Simulation summary

NbAgIn (Cmcm)
functional: r2SCAN meta-GGA
volume of the conventional unit cell (12 atoms): 226.3 Å³
volume per atom: 18.85 Å³

Fe2CoB (I-4)
functional: DFT (PBE)
unit cell volume: 305.9 Å³
number of formula units Z: 8

Ga4As3Bi (P-43m)
functional: r²SCAN0
volume of the conventional unit cell (Z = 1): 194.3 Å³
volume per atom: 24.29 Å³

Ba2AlAgO4 (P4/mmm)
functional: HSE06 hybrid DFT
unit cell volume (8 atoms): 125.4 Å³

Cs2PdH4 (P4_2/mnm)
functional: DFT (PBEsol)
volume of the unit cell (14 atoms): 325.1 Å³

Li2MnSi2O6 (C2/c)
functional: PBE+U
cell volume V (Z = 4): 546.5 Å³
volume per atom: 12.42 Å³

Sc3Hf5N8 (R-3m)
functional: r2SCAN meta-GGA
unit cell volume (hexagonal axes, Z = 3): 551.0 Å³
volume per atom: 11.48 Å³

InGa3N4 (R3m)
functional: SevenNet-0 (machine-learned potential)
unit cell volume (hexagonal axes): 306.5 Å³
number of atoms in the cell: 24

CuIn2AsS2 (I-4m2)
functional: HSE06 hybrid DFT
cell volume (12 atoms): 285.0 Å³

Al2BiSe4 (P4/nnc)
functional: SevenNet-l3i5 (machine-learned potential)
unit cell volume: 803.1 Å³
number of formula units Z: 4
volume per atom: 28.68 Å³

molybdenum monoboride (I4_1/amd)
functional: DFT (PBE)
unit cell volume: 165.8 Å³
number of atoms in the cell: 16

Na2BiSbO6 (R3)
functional: MACE-MPA-0 (machine-learned potential)
conventional cell volume (hexagonal axes): 385.9 Å³
number of atoms in the cell: 30